DFT results

When Pd5 Se2 Te8 in Cm is calculated with r2SCAN+rVV10, the unit cell volume is 705.9 Å³ and the number of atoms in the cell is 30.
We ran GGA-PBEsol on Cs4 O4 Pt1 in C2/m and found that its unit cell volume is 423.6 Å³, its number of atoms in the cell is 18 and its volume per atom is 23.53 Å³.
We ran GGA-PBEsol on Cu1 In8 Ni2 Pd1 in P422 and found that its unit cell volume (Z = 1) is 225.0 Å³ and its volume per atom is 18.75 Å³.
We ran PW91 on Ge1 O8 Sn3 in Pmmm and found that its unit cell volume (12 atoms) is 147.4 Å³.
When Cd1 Y2 Zn1 in Pmma is calculated with r2SCAN meta-GGA, the unit cell volume is 194.8 Å³ and the number of atoms in the cell is 8.
When C6 Ge1 Si3 in Cm is calculated with HSE06 hybrid DFT, the unit cell volume (20 atoms) is 200.2 Å³ and the volume per atom is 10.01 Å³.
We ran rVV10 on Li1 Se8 in C2/m and found that its unit cell volume is 475.0 Å³, its number of atoms in the cell is 18 and its volume per atom is 26.39 Å³.
When Bi1 Hf2 Ir1 Pt1 Sn1 in Pmm2 is calculated with r2SCAN meta-GGA, the unit cell volume is 130.2 Å³ and the number of formula units Z is 1.
When In2 Li1 Pt1 in Fm-3m is calculated with GGA-PBEsol, the unit cell volume (Z = 4) is 276.1 Å³.
We ran HSE06+D3 on Bi4 S3 Te3 in Pmn21 and found that its unit cell volume is 629.3 Å³ and its number of atoms in the cell is 20.
We ran PBE+U on FeMn2Ti2O8 in Cmce and found that its unit cell volume (Z = 4) is 621.9 Å³.
When As1 Mn1 Sr1 Zn1 in P4/nmm is calculated with MACE-MPA-0 (machine-learned potential), the unit cell volume (Z = 2) is 168.0 Å³.